Crystal	Space group	Theory	Result
Mn5 Ti1 V4	P4/mmm	r²SCAN	C11 216 GPa; C12 12.1 GPa; C13 7.2 GPa; C33 158 GPa; C44 80.5 GPa; C66 79.0 GPa
B2 F10 Gd1 H1	P21/m	r²SCAN	C44 32.8 GPa; C55 34.9 GPa; C66 22.5 GPa; C15 -2.9 GPa; C25 5.7 GPa; C35 -4.9 GPa
O4 Ta1 V1	P2/c	r²SCAN+U	C11 304 GPa; C12 183 GPa; C13 169 GPa; C22 345 GPa; C23 141 GPa; C33 357 GPa
Al1 Lu2 Si2	Immm	r²SCAN	C44 70.0 GPa; C55 94.7 GPa; C66 69.2 GPa
Bi2 Cs2 Mg1 Yb1	P-4m2	r²SCAN+rVV10	C11 39.2 GPa; C12 9.8 GPa; C13 12.1 GPa; C33 29.1 GPa; C44 5.0 GPa; C66 19.3 GPa
indium iodate	P63	r²SCAN	C11 61.1 GPa; C12 24.4 GPa; C13 22.8 GPa; C33 24.8 GPa; C44 18.0 GPa
Ni3 Ru1 Ti4	P4/mmm	r²SCAN	C11 264 GPa; C12 126 GPa; C13 155 GPa; C33 234 GPa; C44 71.7 GPa; C66 24.6 GPa
Mg4 Sc5 Zr1	P4/mmm	r²SCAN	C11 90.4 GPa; C12 27.3 GPa; C13 51.3 GPa; C33 55.2 GPa; C44 62.9 GPa; C66 33.2 GPa
Ca1 Mn2 N1 P1	Cmcm	r²SCAN	C11 163 GPa; C12 26.7 GPa; C13 50.0 GPa; C22 131 GPa; C23 16.3 GPa; C33 184 GPa
Ti3Nb2B6	Cmmm	r²SCAN	C44 216 GPa; C55 251 GPa; C66 215 GPa
Ni3 P4 Sc2	P-4m2	r²SCAN	C11 258 GPa; C12 81.5 GPa; C13 109 GPa; C33 266 GPa; C44 101 GPa; C66 64.9 GPa
NaLa6OsI12	R-3	r²SCAN+rVV10	C15 -1.3 GPa
Ba2 Zn3	Immm	r²SCAN	C44 7.9 GPa; C55 2.0 GPa; C66 22.0 GPa
F5 Ge2 O1	C2/m	r²SCAN	C44 26.8 GPa; C55 24.2 GPa; C66 21.5 GPa; C15 24.7 GPa; C25 1.5 GPa; C35 3.8 GPa
Cu1 Ir2 Mg3 Y3	P-62m	r²SCAN	C11 126 GPa; C12 62.4 GPa; C13 70.3 GPa; C33 122 GPa; C44 41.8 GPa
Rh7 Ru1	Fm-3m	r²SCAN	C11 459 GPa; C12 205 GPa; C44 207 GPa